DFT results

| Compound | Functional | Remark | Result |
|---|---|---|---|
| ML HfSe2 contacted by graphite | r²SCAN+rVV10 with HSE06 band edges | this method failed a lab check: a barrier's change between two contacts, against spectra | n-type Schottky barrier 0.217 eV; p-type Schottky barrier 0.919 eV |
| interface between amorphous Ta0.9Al0.1O2.4 and GaN | r²SCAN with hybrid band edges | a learned potential made the glass; this method failed a lab check: barrier for electrons | conduction band offset (Ta0.9Al0.1O2.4 relative to GaN) 1.315 eV |
| PtSi/Si (100) interface, with interfacial As | r²SCAN with HSE06 band edges | this method failed its lab check | n-type Schottky barrier 0.58 eV; p-type Schottky barrier 0.54 eV |
| WSi2/Si (100) interface, with interfacial C | r²SCAN with HSE06 band edges | this method failed its lab check | n-type Schottky barrier 0.69 eV; p-type Schottky barrier 0.43 eV |
| ScCu/GaP (100) interface | r²SCAN with HSE06 band edges | this method failed its lab check | n-type Schottky barrier 0.82 eV; p-type Schottky barrier 1.41 eV |
| PtSi/Si (100) interface, with interfacial W | r²SCAN with HSE06 band edges | this method failed its lab check | n-type Schottky barrier 0.55 eV; p-type Schottky barrier 0.57 eV |
| MoP (10-10) deposited on Cu2MgSiSe4 (010) | r²SCAN+rVV10 with HSE06 band edges | this method failed a lab check: a barrier's change between two metals on one substrate | n-type Schottky barrier 1.01 eV; p-type Schottky barrier 1.11 eV |
| P63/mmc Hf(0001) on I4/mmm Ba4Sb2O(001) | r²SCAN+rVV10 with HSE06 band edges | this method failed a lab check: a barrier's change between two metals on one substrate | n-type Schottky barrier -0.00562 eV; p-type Schottky barrier 0.962 eV |
| rock-salt NbN (100) deposited on KAs (001) | r²SCAN+rVV10 with HSE06 band edges | this method failed a lab check: a barrier's change between two metals on one substrate | n-type Schottky barrier 0.575 eV; p-type Schottky barrier 0.771 eV |
| Y2Si2O7 (111) (thortveitite structure)/CuZn (110) interface | r²SCAN+rVV10 with HSE06 band edges | - | n-type Schottky barrier 2.62 eV |
| Be/Ge (100) interface | r²SCAN with HSE06 band edges | - | n-type Schottky barrier 0.68 eV; p-type Schottky barrier -0.03 eV |
| P-3m1 Sc2C(0001) on Fm-3m CaO(100) | r²SCAN+rVV10 with HSE06 band edges | this method failed a lab check: a barrier's change between two metals on one substrate | n-type Schottky barrier 0.861 eV; p-type Schottky barrier 4.45 eV |
| ML GaSe contacted by PdBi2 | r²SCAN+rVV10 with HSE06 band edges | this method failed a lab check: a barrier's change between two contacts, against spectra | n-type Schottky barrier 0.513 eV; p-type Schottky barrier 2.475 eV |
| Pnnm CuSe2(101) on Pbcn MgTe2O5(110) | r²SCAN+rVV10 with HSE06 band edges | this method failed a lab check: a barrier's change between two metals on one substrate | n-type Schottky barrier 2.16 eV; p-type Schottky barrier 1.11 eV |
| amorphous Al2Mg2O5 on monolayer MoTe2 | r²SCAN with hybrid band edges | a learned potential made the glass; this method failed its lab check | conduction band offset (Al2Mg2O5 relative to MoTe2) 2.152 eV; valence band offset (barrier for holes) 3.067 eV |
| I41/amd WB(001) on Pm-3m SrZrO3(100) | r²SCAN+rVV10 with HSE06 band edges | this method failed a lab check: a barrier's change between two metals on one substrate | n-type Schottky barrier 1.94 eV; p-type Schottky barrier 2.91 eV |
| Gd/AlAs (110) interface | r²SCAN with HSE06 band edges | this method failed a lab check: a barrier's change between two contacts on one III–V crystal; this method failed a lab check: a barrier's change between two nitrides or other such compounds on Si or Ge; 4f levels left out | n-type Schottky barrier 0.70 eV; p-type Schottky barrier 1.30 eV |
| CaF2 (111) (fluorite structure)/W (110) interface | r²SCAN+rVV10 with HSE06 band edges | - | n-type Schottky barrier 3.55 eV |
| Fm-3m Au(100) on Fm-3m CaTe(100) | r²SCAN+rVV10 with HSE06 band edges | this method failed a lab check: a barrier's change between two metals on one substrate | n-type Schottky barrier 0.956 eV; p-type Schottky barrier 1.07 eV |
| TiO2-ended BaTiO3 (001) (cubic perovskite structure)/Pt (111) interface | r²SCAN+rVV10 with HSE06 band edges | - | n-type Schottky barrier 0.62 eV |
| AuSn4 (001) deposited on InGaP2 (100) [zincblende (110)] | r²SCAN+rVV10 with HSE06 band edges | this method failed a lab check: a barrier's change between two metals on one substrate | n-type Schottky barrier 1.15 eV; p-type Schottky barrier 0.63 eV |
| MoSi2 (110) deposited on NaYS2 (0001) | r²SCAN+rVV10 with HSE06 band edges | this method failed a lab check: a barrier's change between two metals on one substrate | n-type Schottky barrier 2.25 eV; p-type Schottky barrier 0.932 eV |
| I4/mmm MoSi2(101) on I-43d Bi4Si3O12(110), fit 2 | r²SCAN+rVV10 with HSE06 band edges | this method failed a lab check: a barrier's change between two metals on one substrate | n-type Schottky barrier 2.01 eV; p-type Schottky barrier 2.82 eV |
| Sr-ended SrHfO3 (010) (orthorhombic perovskite structure)/Os (0001) interface | r²SCAN+rVV10 with HSE06 band edges | - | n-type Schottky barrier 2.47 eV |
| LaSb (100) deposited on polar orthorhombic ZrO2 (100) | r²SCAN+rVV10 with HSE06 band edges | this method failed a lab check: a barrier's change between two metals on one substrate | n-type Schottky barrier 1.27 eV; p-type Schottky barrier 4.23 eV |
| Ni3B (010) deposited on BeTe (110) | r²SCAN+rVV10 with HSE06 band edges | this method failed a lab check: a barrier's change between two metals on one substrate | n-type Schottky barrier 1.46 eV; p-type Schottky barrier 0.92 eV |
| interface between amorphous Si0.8Hf0.2O2 and InAs | r²SCAN with hybrid band edges | a learned potential made the glass; this method failed its lab check | conduction band offset (Si0.8Hf0.2O2 relative to InAs) 4.952 eV; valence band offset (barrier for holes) 3.768 eV |
| Hf2Si/Si (100) interface, with interfacial Mg | r²SCAN with HSE06 band edges | this method failed its lab check | n-type Schottky barrier 0.34 eV; p-type Schottky barrier 0.78 eV |
| TbMg (100) deposited on CuRhO2 (01-12) | r²SCAN+rVV10 with HSE06 band edges | this method failed a lab check: a barrier's change between two metals on one substrate; 4f levels left out | n-type Schottky barrier 0.83 eV; p-type Schottky barrier 1.46 eV |
| Pt3Sn on c-BN(001) | r²SCAN with HSE06 band edges | this method failed its lab check | n-type Schottky barrier 3.34 eV; p-type Schottky barrier 2.44 eV |
| Ir2Si (010) deposited on B (01-12) | r²SCAN+rVV10 with HSE06 band edges | this method failed a lab check: a barrier's change between two metals on one substrate | n-type Schottky barrier 1.63 eV; p-type Schottky barrier 0.428 eV |
| Ti/Ga2AsSb (110) interface | r²SCAN with HSE06 band edges | this method failed a lab check: a barrier's change between two contacts on one III–V crystal; this method failed a lab check: a barrier's change between two nitrides or other such compounds on Si or Ge | n-type Schottky barrier 0.09 eV; p-type Schottky barrier 0.32 eV |